Formula & Symmetry & Method & Potassium electric field gradient (Vzz) [×10²¹ V/m²] & EFG asymmetry parameter η at the K site & Absolute value of the nuclear quadrupole coupling constant of potassium [MHz] & Position of the highest-frequency peak in the potassium NQR spectrum [MHz] & Strontium electric field gradient (Vzz) [×10²¹ V/m²] & EFG asymmetry parameter η at the Sr site \\
\hline
KSrPmCl6 & P-31c & r2SCAN+rVV10 & 0.59 & 0.00 & 0.854 & 0.427 & 2.30 & 0.00 \\